{"compound": "orthorhombic Ba2MgBi2", "space_group": "Ibam", "system": "positive charge carriers (holes)", "method": "r²SCAN + spin-orbit coupling", "remark": "The undoped crystal's own electrons and holes change the coefficient by 10 μV/K or more up to 10¹⁸ per cm³ at 600 K and up to 10¹⁹ at 900 K, and the second set's often at heavier doping and lower temperature too. Those values hang on the gap, and on giving electrons and holes the same relaxation time. r2SCAN usually makes a gap too narrow. HSE06 gives these bands a gap of 0.51 eV", "peak thermoelectric power factor per relaxation time at 300 K [×10¹⁰ W/(m K² s)]": 5.8, "peak thermoelectric power factor per relaxation time at 600 K [×10¹⁰ W/(m K² s)]": 17, "peak thermoelectric power factor per relaxation time at 900 K [×10¹⁰ W/(m K² s)]": 27}
{"compound": "monoclinic GdWO4Cl", "space_group": "C2/m", "method": "r2SCAN", "hole effective mass along the c axis [m₀]": 0.61}
{"compound": "tetragonal SiGe7", "space_group": "I-42m", "method": "r²SCAN+SOC", "remark": "doubtful: it includes the strain energy of another functional's geometry", "formation enthalpy [eV atom⁻¹]": 0.00}
{"compound": "tetragonal LiAgF5", "space_group": "I-4", "method": "r2SCAN", "interband part of Im ε(ω) at a photon energy of 3 eV": 1.7, "interband part of Im ε(ω) at a photon energy of 5 eV": 1.8}
{"compound": "hexagonal KAs4O6At", "space_group": "P6/mmm", "method": "r²SCAN + spin-orbit coupling", "magnitude of the valence-band spin splitting [meV]": 0.00, "VB spin-splitting coefficient α [eV Å]": 0.00, "conduction-band spin splitting [meV]": 0.00, "CB spin-splitting coefficient α [eV Å]": 0.00}
{"compound": "diamond cubic Si", "space_group": "Fd-3m", "system": "Bi on Si's site next to interstitial Ni", "method": "HSE06", "remark": "shallow levels aren't counted", "max. stable charge state [e]": 1, "min. stable charge state [e]": 0}
{"compound": "hollandite-type KCr4O8", "method": "r²SCAN+U", "DOS at the Fermi level [per eV per atom]": 0.22}
{"compound": "KMgAsO4·6H2O", "space_group": "Pmn21", "method": "r²SCAN+rVV10", "formation enthalpy [eV atom⁻¹]": -1.37}